We ran r2SCAN on TiCoAs [Pnma] and found that its total spin moment per formula unit is 0.00 μB.
When Sr2SnSe3S [Ama2, No. 40] is calculated with r2SCAN+rVV10, the net moment is 0.00 μB/formula unit.
When L21 Ni2TiIn is calculated with r2SCAN, the magnetic moment is 0.00 μB per formula unit.
When AuScO2 [P63/mmc, No. 194] is calculated with HSE06, the net moment per formula unit is 0.00 μB.